Task: estimate the r2SCAN+rVV10 result for SrCuSbSe3 (space group P2_1/m, no. 11).
Answer: distance to the convex hull 49 meV/atom, cohesive energy 3.74 eV/atom, calculated density 5.58 g/cm^3 and E_form (SOC) -0.908 eV/atom